| formula | space group | case | functional | static dielectric constant used in AMSET | effective phonon energy for polar optical scattering [meV] |
|---|---|---|---|---|---|
| AcAs | Fm$\bar{3}$m, no. 225 | temperature: 900, bands: hse06, carriers: electrons, doping: 19 | phonons at Γ and the response to a field (r²SCAN) | 39.4 | 22 |